r2SCAN meta-GGA gives CaGdCoO4 (I4mm) a net moment per formula unit of 0.00 μB.
DFT (PBEsol) gives KFe2Se2 (potassium iron selenide) (I4/mmm, #139) a net moment per formula unit of 0.00 μB.
r²SCAN+U gives CuTiO3 (copper titanium oxide) (Imm2, #44) a net moment per formula unit of 0.00 μB.
r²SCAN+rVV10 gives Ga2AsTe (P-3m1, #164) a net moment per formula unit of 0.00 μB.
r2SCAN meta-GGA gives GdHf3H8 (gadolinium hafnium hydride) (Pm-3m, #221) (remark: the magnetic order is undecided) a net moment per formula unit of 7.26 μB.
r2SCAN meta-GGA gives Ga2MoO6 (gallium molybdenum oxide) (P21/c, #14) a net moment per formula unit of 0.00 μB.
r2SCAN meta-GGA gives ScCo4Si2 (scandium cobalt silicide) (P42/mnm, #136) a net moment per formula unit of 5.59 μB.
r²SCAN+rVV10 gives CsHgSbSe3 (Cmc21, #36) a net moment per formula unit of 0.00 μB.
r2SCAN meta-GGA gives Bi3Cd5O12 (R-3) a net moment per formula unit of 0.00 μB.
BEEF-vdW predicts that Cr3Te4 (C2/m) has a net moment per formula unit of 9.89 μB.
r2SCAN meta-GGA predicts that EuCu4As2 (R-3m) has a net moment per formula unit of 6.87 μB.
r2SCAN meta-GGA predicts that rutile TaO2 has a net moment per formula unit of 0.00 μB.
optB86b-vdW gives InS2 (indium sulfide) (P-3m1, #164) a net moment per formula unit of 0.00 μB.
r2SCAN meta-GGA gives MgMnCr4Se8 (magnesium manganese chromium selenide) (F-43m, #216) a net moment per formula unit of 17.00 μB.
DFT (PBEsol) gives BiAsO3 (Pna21, #33) a net moment per formula unit of 0.00 μB.
r2SCAN meta-GGA gives Na4Pb3O8 (sodium lead oxide) (R-3m, #166) a net moment per formula unit of 0.00 μB.
HSE06 hybrid DFT predicts that LaScN2 (P63/mmc) has a net moment per formula unit of 0.00 μB.
r²SCANh predicts that 1T-NiTe2 (P-3m1, #164) has a net moment per formula unit of 0.35 μB.
DFT (PBEsol) gives Fe5Co2Pt intermetallic (I-4m2, #119) (remark: doubtful: the cells may differ in a second way, such as a distortion that only some of them made, so their differences needn't come from the stated change; another spin order may be lower) a net moment per formula unit of 16.86 μB.
DFT (PBE) predicts that Rb2HgSnTe4 (rubidium mercury tin telluride) (I-42m, #121) has a net moment per formula unit of 0.00 μB.
revPBE+D3 predicts that Ce15B8N25 (R-3c, #167) has a net moment per formula unit of 0.81 μB.
r²SCAN+U gives VMoSiO5 (C2/c) a net moment per formula unit of 0.00 μB.
HSE06 hybrid DFT predicts that LaV15F48 (lanthanum vanadium fluoride) (R-3, #148) (remark: the magnetic order is undecided) has a net moment per formula unit of 26.00 μB.
r2SCAN meta-GGA predicts that GdMn2Sb2 (P-3m1) (remark: another spin order may be lower) has a net moment per formula unit of 15.86 μB.